DFT results

Within r²SCAN+rVV10, KGdGeSe₄ in P2₁ is found to have a Curie-Weiss temperature θCW of -0.62 K.
Within PET-MAD-S 1.6 (machine-learned potential), InGa₂AlSb₄ in I4̄ is found to have a lowest zone-center optical phonon frequency (negative if imaginary) of 51.66 cm-1.
IrPCl₂ in P3m1 was studied in r²SCAN+rVV10, where its energy above the convex hull equals 0.0 meV atom⁻¹, its cohesive energy (E_coh) equals 4.33 eV atom⁻¹, its theoretical density equals 6.09 g/cc and its formation energy per atom including spin-orbit coupling equals -0.876 eV atom⁻¹.
Within r²SCAN+D4, a 2D sheet of GaSe (bilayer, parallel stacking, Se over Se) is found to have a bilayer binding energy of 0.139 J m⁻².
LiAgHgSiS₄ in Pc was studied in DFT-PBEsol, where its ΔEf equals -0.63 eV atom⁻¹.
Within DFT (r2SCAN), CuZrNS in R3̄m (calculated at 300 K) is found to have a phononic part of the thermal conductivity of 3.1 W/mK, a κL (isotopically pure) of 3.2 W/mK, a lattice thermal conductivity κL for 100 nm grains of 2.5 W/mK, a phonon thermal diffusivity Dph of 1.3 mm²/s, a CV per unit volume of 2.46 MJ/(m³ K) and a Cv-weighted anharmonic phonon linewidth as % of frequency of 5.7.
Within DFT (r2SCAN), Y2Zn3 in Immm is found to have an ε′(633 nm) of -12 and an imaginary part of the dielectric function at 633 nm of 13.
Mg6SiO8 in Fm-3m was studied in DFT (r2SCAN), where its theoretical density equals 3.499 g/cc, its mean distance to the closest neighbouring atom equals 1.956 Å, its a equals 8.307 Å and its ⟨d⟩ from the Si site to its 6 NNs equals 1.817 Å.
NiBiF₅ in C2/c (all spins aligned parallel) was studied in BEEF-vdW, where its largest local magnetic moment (spin contribution) equals 1.704 μB.
amorphous silicon magnesium oxide (Mg/(Si+Mg) = 0.1) was studied in r²SCAN with HSE06's shift (remark: a learned potential made the glass), where its calculated E_Tauc equals 7.214 eV and its index of refraction at 633 nm equals 1.493.
Within DFT (r2SCAN), the D03-ordered Fe₃Al(100) surface (outermost layer FeAl, subsurface 2 Fe) is found to have a vacuum work function of 3.76 eV.
Within PBEsol+DMFT, PdAu2 in C2/m is found to have a maximum dynamically screened moment of a d shell in the paramagnetic state of 0.013 μB, a maximum instantaneous local moment of a d shell of 0.619 μB and a mass enhancement factor of 1.021.
C₁₆H₁₂N₄S₂ in P1̄ was studied in r²SCAN+rVV10, where its energy above the convex hull equals 179 meV atom⁻¹, its cohesive energy (E_coh) equals 5.21 eV atom⁻¹ and its theoretical density equals 1.53 g/cc.
CaPt₂Al₂ in I4/mmm was studied in DFT (r2SCAN), where its D(EF) equals 0.39 per eV per atom.
Within DFT-PBEsol, AuSiAs in R3m (-1.5% uniaxial strain parallel to [112̄0]) is found to have an average volume per atom of 21.9 Å³ per atom.
Within r²SCAN+rVV10, the Ba₂SnTe₅(001) surface in Pnma (outermost layer 2 Te, subsurface Sn) is found to have a surface energy of 0.42 J m⁻².